Computed values

| crystal | space group | case | theory | remark | specific surface energy [J m-2] | experiment |
|---|---|---|---|---|---|---|
| KV(SO4)2 | C2/m, No. 12 | (100) slab, O-terminated, with O beneath | r²SCAN+U | - | 0.54 | - |
| tetragonal sodium alanate | - | (114) slab | DFT (r2SCAN) | - | 0.25 | - |
| C8H8DyNO9 | P-1, No. 2 | (110) slab, O-terminated, with 3 H beneath | r²SCAN+rVV10 | - | 0.26 | - |
| YMgAu2 | Fm-3m, No. 225 | (100) slab, terminated by a half-occupied layer of Au, with YMg beneath | DFT (r2SCAN) | - | 1.27 | - |
| ordered Ge0.5Si0.5O2 | Cmmm, No. 65 | (010) slab, t_film = 6.1 Å | r²SCAN+D3(BJ)-ATM | - | 1.17 | - |
| Ti2Mn3CoGa2 | Pn-3m, No. 224 | (100) slab | DFT (r2SCAN) | - | 1.80 | - |
| YAuAl | Pnma, No. 62 | (100) slab, Y-terminated, with Al beneath | DFT (r2SCAN) | - | 1.46 | - |
| Fe5Co6Al | Immm | (011) surface, ending in half a plane of Al over Co | DFT (r2SCAN) | - | 2.89 | - |
| Ru2CoNiGe4 | Cm | (010) surface, 5.6 Å film | DFT (PBEsol) | - | 1.77 | - |
| Hg3TeSe2 | Cc, No. 9 | (101) slab | r²SCAN+rVV10 | - | 0.29 | - |
| InAlBP3 | Pmn21, No. 31 | (110) slab, t_film = 10.5 Å | DFT (LDA) | doubtful: it includes the strain energy of another functional's geometry | 1.11 | - |
| Pr4Bi3 | I-43d | (110) surface, ending in half a plane of Pr over Bi | r²SCAN+rVV10 | - | 1.07 | - |
| Rh2InP | Pmmn | (101) surface | DFT (r2SCAN) | - | 1.16 | - |
| Rb2LiAsO4 | Cmc21, No. 36 | (010) slab | DFT (r2SCAN) | - | 0.21 | - |
| GdCuO2 | P63/mmc | (10-11) surface, ending in half a plane of Gd over O | DFT (r2SCAN) | - | 1.06 | - |
| CaAs2P | P-1, No. 2 | (1-10) slab | r²SCAN+rVV10 | - | 0.71 | - |
| A15 niobium-tin | - | (110) slab | r²SCAN+rVV10 | - | 2.38 | - |
| Cu2PtGa | P4/mmm, No. 123 | (221) slab | DFT (r2SCAN) | - | 1.37 | - |
| Au6Zn8Sn | R-3, No. 148 | (12-32) slab | DFT (r2SCAN) | - | 0.76 | - |
| Zn8Ga4TaSb3N16 | P-4 | (001) surface | DFT (r2SCAN) | - | 1.78 | - |
| Y3FeAl3Sn2 | P-62m, No. 189 | (10-10) slab, t_film = 18.6 Å | DFT (PBEsol) | - | 1.21 | - |
| ThCr2Si2-type LuIr2Si2 | - | (103) slab | DFT (r2SCAN) | - | 1.91 | - |
| VFe | I4/mcm, No. 140 | (114) slab | DFT (PBEsol) | - | 2.61 | - |
| Ti2PoO6 | C2, No. 5 | (10-1) slab | DFT (r2SCAN) | - | 0.64 | - |
| PdRuF6 | R-3, No. 148 | (10-10) slab, t_film = 7.2 Å | optB88-vdW | doubtful: it includes the strain energy of another functional's geometry | 1.11 | - |
| Cu3Al2 | R-3m | (10-11) surface, 4.7 Å film | DFT (PBEsol) | - | 1.53 | - |
| HfGeSe3 | Pnma, No. 62 | (001) slab | r²SCAN+rVV10 | - | 0.17 | - |
| terbium niobate | I41/amd, No. 141 | (310) slab | DFT (r2SCAN) | - | 0.81 | - |
| Nb2ReB2 | P4/mbm | (301) surface | DFT (PBEsol) | - | 3.60 | - |
| SnB4S7 | Pmn21, No. 31 | (100) slab, terminated by a half-occupied layer of SnS, with BS2 beneath | DFT (r2SCAN) | - | 0.35 | - |
| titanium dioxide(B) | C2/m, No. 12 | (110) slab, O-terminated, with O and Ti beneath | DFT (r2SCAN) | - | 0.83 | TiO2 (rutile, P42/mnm): mean surface energy = 2.2 J/m² (surface enthalpy) |
| RbInTe2 | I4/mcm, No. 140 | (110) slab | r²SCAN+rVV10 | may be polar | 0.76 | - |